Crystal & Symmetry & System & Theory & Remark & Result \\
\hline
Hf2PtAl3 & P63/mmc & - & DFT (r2SCAN) & - & bulk elastic modulus 154 GPa \\
CdAl$_{4}$As$_{4}$Se & R3m & arsenic-on-selenium antisite & r²SCAN with HSE06 band edges & further charges may be stable & no. of unpaired e⁻ (charge 0) 1; no. of unpaired e⁻ (charge -1) 0.00 \\
Heusler MnFe$_{2}$Si & - & biaxially strained by -1.6% in the (110) plane & PET-OMat-S (machine-learned potential) & without LO-TO splitting & highest Γ-point phonon frequency 376 1/cm \\
NiZr$_{2}$Se$_{6}$ & C2/m & - & r²SCAN+rVV10 & - & plasma energy ħω_p 2.16 eV; rms electron group velocity at E$_{F}$ 3.12 ×10⁵ m/s; resistivity–mean free path product (ρλ) 35.4 ×10⁻¹⁶ Ω m²; min. plasma freq. 0.39 eV; max. plasma freq. 2.86 eV; resistivity × MFP along the best axis 20.6 ×10⁻¹⁶ Ω m² \\
chalcopyrite ZnSiSb$_{2}$ & - & - & r²SCAN+rVV10 & with spin-orbit coupling & energy relative to the most stable decomposition products 41 meV/atom \\
P2/c ZnWO4(110) on P3121 Te(10-10) & - & - & r²SCAN+rVV10 with HSE06 band edges & - & VBO (film relative to the substrate) -3.17 eV; CBO (film relative to the substrate) 0.767 eV \\
Y$_{2}$HfNbN$_{4}$ & P2/m & - & DFT (r2SCAN) & - & yttrium 4d occupation number per atom 1.6; normalized first moment of the occupied Y 4d projected density of states about E$_{F}$ -4.09 eV; hafnium 5d occupation number per atom 2.2; normalized first moment of the occupied Hf 5d projected density of states about E$_{F}$ -4.64 eV; niobium 4d occupation number per atom 3.4; normalized first moment of the occupied Nb 4d projected density of states about E$_{F}$ -3.79 eV \\
wurtzite GaN & P63mc & Zn on Ga's site next to a vacancy of N & hybrid DFT (HSE06) & - & pairing energy (Fermi level at the valence band maximum, energy released on pairing) 1.73 eV; pairing energy (Fermi level in the middle of the gap, energy released on pairing) 1.12 eV; pairing energy (Fermi level at the conduction band minimum, energy released on pairing) 1.01 eV; pairing energy (neutral pair from neutral constituents, energy released on pairing) 3.87 eV \\